DFT results

When BaLa2MnSe5 (space group I4/mcm) is calculated with r²SCAN+rVV10, the B/G is 1.97, the vl is 3.90 km s⁻¹, the shear wave velocity is 2.14 km s⁻¹, the average sound velocity is 2.39 km s⁻¹, the Debye temp. is 236 K and the minimum phonon thermal conductivity is 0.50 W/mK.